{"compound": "Sn2Au", "space_group": "Pnnm", "method": "r²SCAN", "DOS at E_F with SOC [per eV per atom]": 0.31}
{"compound": "Hf3S4", "space_group": "Cmmm", "method": "r²SCAN", "DOS at E_F with SOC [per eV per atom]": 0.41, "cohesive energy E_c including the spin-orbit interaction [eV atom⁻¹]": 5.89}
{"compound": "Al13Au9Ca4", "space_group": "P-6m2", "method": "r²SCAN", "DOS at E_F with SOC [per eV per atom]": 0.35}
{"compound": "BiPd8Ba3", "space_group": "R3m", "method": "r²SCAN", "DOS at E_F with SOC [per eV per atom]": 0.53}
{"compound": "Ir6Zr3Si5", "space_group": "Pmmn", "method": "r²SCAN", "DOS at E_F with SOC [per eV per atom]": 0.43, "cohesive energy E_c including the spin-orbit interaction [eV atom⁻¹]": 6.59}
{"compound": "Ta3NbMo8", "space_group": "Immm", "method": "r²SCAN", "DOS at E_F with SOC [per eV per atom]": 0.42}
{"compound": "IrMo2B2", "space_group": "Pnnm", "method": "r²SCAN", "DOS at E_F with SOC [per eV per atom]": 0.47}
{"compound": "Y6Sn2BiSe3", "space_group": "C2/m", "method": "r2SCAN+rVV10", "DOS at E_F with SOC [per eV per atom]": 0.22}
{"compound": "Au2PtPd2", "space_group": "R-3m", "method": "r²SCAN", "DOS at E_F with SOC [per eV per atom]": 1.08}
{"compound": "Ba2AuAl", "space_group": "R3m", "method": "r2SCAN+rVV10", "DOS at E_F with SOC [per eV per atom]": 0.72}
{"compound": "K2TlPbBr6", "space_group": "P21/c", "method": "r2SCAN+rVV10", "DOS at E_F with SOC [per eV per atom]": 0.42}
{"compound": "Mg5PaN5", "space_group": "C2/m", "method": "r²SCAN", "DOS at E_F with SOC [per eV per atom]": 0.02}
{"compound": "Pt2Ni5Nb", "space_group": "Pbam", "method": "r²SCAN", "DOS at E_F with SOC [per eV per atom]": 0.94, "cohesive energy E_c including the spin-orbit interaction [eV atom⁻¹]": 5.19}
{"compound": "HfSrAs2", "space_group": "R-3m", "method": "r²SCAN", "DOS at E_F with SOC [per eV per atom]": 0.10}
{"compound": "Ru2Am5O12", "space_group": "C2/m", "method": "r²SCAN", "DOS at E_F with SOC [per eV per atom]": 0.69}
{"compound": "pyrite-type cobalt ditelluride", "method": "r²SCAN", "DOS at E_F with SOC [per eV per atom]": 0.28}
{"compound": "UScK2S4", "space_group": "P2/m", "method": "r²SCAN", "DOS at E_F with SOC [per eV per atom]": 0.15}
{"compound": "SnZnAu4Sc2", "space_group": "R-3m", "method": "r²SCAN", "DOS at E_F with SOC [per eV per atom]": 0.44}
{"compound": "Ca2TiPd3Sb4", "space_group": "P-4m2", "method": "r²SCAN", "DOS at E_F with SOC [per eV per atom]": 0.28}
{"compound": "Al4PtNiCo2", "space_group": "R-3m", "method": "r²SCAN", "DOS at E_F with SOC [per eV per atom]": 0.21, "cohesive energy E_c including the spin-orbit interaction [eV atom⁻¹]": 4.87}
{"compound": "GaIrMn", "space_group": "P-62m", "method": "r²SCAN", "DOS at E_F with SOC [per eV per atom]": 0.44}
{"compound": "ZrNiPt6", "space_group": "C2/m", "method": "r²SCAN", "DOS at E_F with SOC [per eV per atom]": 0.84, "cohesive energy E_c including the spin-orbit interaction [eV atom⁻¹]": 5.64}
{"compound": "SnIn2Ir2RhY3", "space_group": "Amm2", "method": "r²SCAN", "DOS at E_F with SOC [per eV per atom]": 0.62}
{"compound": "Ag2PdIrBa6", "space_group": "R3", "method": "r²SCAN", "DOS at E_F with SOC [per eV per atom]": 0.72}